Calculated properties

crystal, symmetry, method, result
HgZnTe2, No. 156, PBE+D3, volume of the unit cell (12 atoms) 378.7 Å³
Ge3Si, No. 160, LDA, unit-cell volume (hexagonal axes) 261.9 Å³; number of formula units Z 3
HfZrTi2As2, I4mm, PBEsol, conventional cell volume 204.2 Å³; number of formula units Z 2; volume per atom 17.01 Å³
Sr2FeO2Cl2, No. 139, r²SCAN+rVV10, volume of the conventional unit cell (14 atoms) 246.3 Å³
Y4Ti4Si3Ge, No. 107, PBEsol, conventional cell volume 481.2 Å³; number of formula units Z 2; volume per atom 20.05 Å³
MnP-type RhSb, -, PBEsol, volume of the unit cell 145.8 Å³; number of atoms in the cell 8
V3CuN, No. 221, HSE06, conventional cell volume (5 atoms) 57.26 Å³
Y2Rh4IrB4, No. 69, r2SCAN, cell volume V 595.8 Å³; number of formula units Z 4
Mo2W2S5Te3, No. 156, rVV10, unit cell volume 254.2 Å³; number of formula units Z 1
Zr4VN4, No. 87, PET-OMat-S (machine-learned potential), unit-cell volume (Z = 2) 229.4 Å³
AlB2-type zirconium boride, -, LDA, unit-cell volume 29.64 Å³; number of formula units Z 1
thallous arsenate (Tl3AsO4), No. 173, r2SCAN, volume of the unit cell (16 atoms) 344.3 Å³; volume per atom 21.52 Å³